DFT results

1. FeAg3F7 [Cmmm]: DFT (r2SCAN) unit cell volume (Z = 2) 308.3 Å³
2. V3InC2 [P63/mmc]: DFT (r2SCAN) unit cell volume 141.1 Å³, number of formula units Z 2
3. tetragonal Hf₃FeRu₄ intermetallic [P4/mmm, no. 123]: DFT (r2SCAN) unit cell volume 127.9 Å³, number of formula units Z 1
4. trigonal Cs₂LiCoI₆ (cesium lithium cobalt iodide) [P-3m1, no. 164]: DFT (r2SCAN) unit cell volume (10 atoms) 391.9 Å³
5. fluorite-type CuAl2 [Fm-3m]: PW91 unit cell volume (Z = 4) 194.0 Å³
6. monoclinic Ti₂NbVO₈F₂ [Cm, no. 8]: PET-OMAD-S (machine-learned potential) unit cell volume 420.3 Å³, number of formula units Z 2, volume per atom 15.01 Å³
7. YTa2O5N [Pna21]: DFT (r2SCAN) unit-cell volume 440.3 Å³, number of formula units Z 4
8. tetragonal In₂Ga₂P₃As [P-4m2, no. 115]: OFR2 volume of the conventional unit cell 185.8 Å³, number of atoms in the cell 8
9. WCu6Ti5 [Cmmm]: hybrid DFT (HSE06) unit cell volume 342.4 Å³, number of formula units Z 2, volume per atom 14.27 Å³
10. tetragonal CsTlTiO₄ (cesium thallium titanium oxide) [I-4, no. 82]: DFT (PBE) unit-cell volume 323.0 Å³, number of formula units Z 2
11. cubic YMg₂Cd intermetallic [F-43m, no. 216]: DFT (PBEsol) unit cell volume 365.3 Å³, number of atoms in the cell 16
12. monoclinic Ag₂CdSiTe₂Se₂ [C2, no. 5]: r2SCAN+rVV10 volume of the conventional unit cell (16 atoms) 446.2 Å³, volume per atom 27.89 Å³